Simulation summary

compound	symmetry	measured	theory	remark	result
BiVO4	Cc	BiVO4 (pucherite, Pbcn): density = 6.57 g/cm³	DFT (r2SCAN)	-	D_calc 6.97 g/cc; ΔE vs. competing phases 78 meV/atom; atomization energy per atom 5.09 eV atom⁻¹
amorphous Hf62Zr25Sr13 oxide	-	-	r2SCAN+rVV10	a learned potential made the glass	material density 7.651 g/cc; Young's modulus of elasticity 122.136 GPa; average cation CN 6.413; bond length (mean) 2.187 angstrom; energy of formation -3.676 eV atom⁻¹
ordered HfTa0.5Nb0.5Si0.5Ge0.5	C2/c, No. 15	-	DFT (r2SCAN)	-	D_calc 11.26 g/cc; ⟨d_NN⟩ 2.737 angstrom; unit cell dimension a 5.422 angstrom; b lattice parameter 14.68 angstrom; cell parameter along the c axis 5.422 angstrom; lattice parameter β (conventional cell) 91.10 degrees
Ni2Ru3	Cmmm, No. 65	-	DFT-PBEsol	-	D_calc 11.40 g/cc; ⟨d_NN⟩ 2.439 angstrom; unit cell dimension a 3.887 angstrom; b lattice parameter 12.19 angstrom; cell parameter along the c axis 2.587 angstrom; average distance from the Ru site to its 14 nearest neighbors 2.723 angstrom
Cs2GeP2	Ibam, No. 72	-	r2SCAN+rVV10	-	D_calc 3.96 g/cc
Co9HfSc2	R-3m, No. 166	-	DFT (r2SCAN)	-	D_calc 8.41 g/cc
Zr10Lu5Li4N20	C2/m, No. 12	-	DFT-PBEsol	-	D_calc 7.25 g/cc; ΔE vs. competing phases 88 meV/atom; electronic density of states at the Fermi level N(E_F) 0.17 per eV per atom
ordered Hf0.75Ti0.25RhSi	Cm, No. 8	-	DFT (r2SCAN)	-	D_calc 10.00 g/cc; ⟨d_NN⟩ 2.515 angstrom; unit cell dimension a 12.87 angstrom; b lattice parameter 7.757 angstrom; cell parameter along the c axis 9.780 angstrom; lattice parameter β (conventional cell) 131.2 degrees